r2SCAN+rVV10 predicts that Sr4EuCl10 (I4/mmm) has an energy separation to the next valence band of the same spin of 0.03 eV.
r2SCAN+rVV10 predicts that RaLaBr5 (C2/c) has a density of states effective mass for electrons of 36 m_0, an effective DOS Nc (T = 300 K) of 5.5e+21 per cm³, an energy offset of the second conduction band from the first of 0.00 eV, a mh* of 1.3 m_0, a valence-band density-of-states effective mass of 1.3 m_0 and an effective valence band density of states (300 K) of 3.6e+19 per cm³.
r2SCAN with HSE06 band edges gives zinc on the tellurium site (ZnTe) in Ca3Zn3Te2O12 garnet a transition level (4-/3-) above Ev of 4.07 eV and a transition level (4-/3-) below Ec of 0.16 eV.
G0W0 with spin-orbit coupling gives GeTeO5 (P2_1/c) a computed VBM–CBM gap of 2.96 eV.